First-principles data

r²SCAN+U shifted to the HSE06 gap predicts that Na2Co3Cl8 [R-3m] has an ordinary-ray index of refraction at a wavelength of 589 nm of 1.78 and an index of refraction for c-polarized light (589 nm) of 1.75.
r²SCAN gives HfZrTiAlN [Amm2] (1 + 1 superlattice) a crystal density of 7.441 g/cm^3, a mean NN distance of 2.305 Å, a lattice parameter a of 8.828 Å, a b lattice parameter of 3.245 Å, a unit-cell edge length c of 11.17 Å and a mean nearest-neighbour (NN) distance of zirconium for a coordination number of 2 of 2.248 Å.
r²SCAN+U+rVV10 predicts that CoSeO3·H2O [P21/c] has an elastic stiffness constant C11 of 106 GPa, an elastic stiffness constant C12 of 16.6 GPa, an elastic stiffness constant C13 of 33.8 GPa, an elastic stiffness constant C22 of 32.6 GPa, an elastic stiffness constant C23 of 12.1 GPa and an elastic stiffness constant C33 of 120 GPa.
r²SCAN predicts that Dy3S2Cl5 [Pnma] has a conduction-band effective mass of 2.50 m0.
r²SCAN+rVV10 gives PtAsS4 [C2/m] an unscreened Drude plasma frequency ħω_p of 1.94 eV, a minimum unscreened plasma energy over polarizations of 0.94 eV, a lowest volume plasmon energy E_p of 21.22 eV, an onset of interband transitions of 0.61 eV, a solar absorptance α_s (opaque) of 64 % and a visible transmittance T_vis at a film thickness of 10 nm of 47 %.
r²SCAN predicts that Na4TlCe3S8 [R-3m] has an electron occupation of the 6s subshell per thallium atom of 1.5, a barycentre of the filled part of the Tl 6s band referenced to the Fermi energy of -5.25 eV, an electron occupation of the 6p subshell per thallium atom of 1.3 and an electron occupation of the 5d subshell per cerium atom of 1.8.
r²SCAN+U gives CsCoCl3·2H2O [Pcca] a heat capacity per unit mass at constant volume and 298 K of 0.564 J/g·K.
r²SCAN predicts that the (001) surface of Gd3CoNi [C2/m] (ending in Gd over Gd and Co) has a specific surface energy of 0.7 J m-2.
r²SCAN gives La2YMg [P4/mmm] a nearest-neighbour La–Mg distance of 3.44 Å and a nearest-neighbour La–Y distance of 3.67 Å.
r²SCAN+U shifted to the HSE06 gap predicts that Ba2CrTaO6 [Fm-3m] has a long-wavelength limit of the optical refractive index n_∞ of 2.14, an electronic dielectric constant of 4.59, an optical constant n at 589 nm of 2.19, a ν_d of 31, a direct-transition absorption onset at α = 1 × 10⁴ cm⁻¹ of 4.69 eV and a calculated E_onset − E_g of 0.69 eV.
GGA-PBEsol gives InGaS2 [I4/mcm] a density of states within about 0.2 eV of the Fermi energy of 0.073 states/eV per atom, an arithmetic mean of the Voigt and Reuss shear moduli of 25.34 GPa, an aggregate Young's modulus Y (VRH) of 62.41 GPa, a C11 of 72.41 GPa, a C12 of 23.96 GPa and a C13 of 12.05 GPa.
r²SCAN+U+rVV10 predicts that the (10-1) Ti4F15 surface [P2_1] has a specific surface energy of 0.2 J m-2.
r²SCAN with HSE06 band edges predicts that Mg on In's site in CaIn2S4 [Cccm] (remark: further charges may be stable) has an ε(0/1−) − E_v of 0.62 eV and an E_c − ε(0/1−) of 2.49 eV.
r²SCAN+rVV10 predicts that Ge30Te20Se50 glass (at.%) (remark: a learned potential made the glass; this method failed its lab check; its conductivities tend to be low) has a thermal conductivity (Allen-Feldman, 600 K) of 0.142 W m-1 K-1.
r²SCAN+rVV10 predicts that Rb2CuBr3Cl [Amm2] (fixed Rb2AgBr3Cl cell) has a net magnetization of 0.1 μ_B/atom.
r²SCAN+U predicts that MnSc2TeO8 [Cmmm] (temp. 300 K) has a lattice contribution to the thermal conductivity parallel to a of 22 W m-1 K-1, a LTC along the b-axis of 15 W m-1 K-1 and a lattice part of the thermal conductivity along c of 28 W m-1 K-1.
r²SCAN+U gives Ni5O4(AsO4)2 [C2] a bulk modulus of 113 GPa.
SevenNet-0 (machine-learned potential) predicts that Zn3CdO2Se2 [C2] has an arithmetic mean of the Voigt and Reuss shear moduli of 22.27 GPa, an aggregate Young's modulus Y (VRH) of 60.53 GPa, a highest Gamma-point phonon wavenumber of the calculated cell of 398.8 1/cm, a polycrystalline Poisson's ratio ν (Hill average) of 0.359, a polycrystalline longitudinal sound velocity of 4.262 km s⁻¹ and a shear sound speed (polycrystalline) of 1.997 km s⁻¹.
HSE gives Ga2AlBP4 [R3m] (-1.5% biaxial strain parallel to (11-20)) a calculated E_gap of 1.6 eV.
N12 predicts that In3Ga2As5 [R3m] (+3% biaxial strain parallel to (0001)) has a V/N of 27 Å³ per atom.
r²SCAN gives Ca2RuN2 [C2/m] an enthalpy of formation of -0.7 eV/atom.
r²SCAN+rVV10 predicts that I4_1/amd GdVO4 (100) on top of F-43m CdTe (110) has an interface separation energy of 0.59 J m-2, a shortest film–substrate distance of 2.30 Å and an interface dipole potential of -0.05 eV.
r²SCAN+rVV10 predicts that C2/m Nb6C5 (021) on top of F-43m ZnSe (110) has a shortest film–substrate distance of 2.01 Å and an interface dipole potential of -1.15 eV.
r²SCAN predicts that Na3LiZn2H8 [P-3m1] has an energy above hull (E_hull) of 3 meV atom⁻¹, a crystal binding energy relative to isolated atoms of 2.13 eV/atom and a crystal density of 2.24 g/cm^3.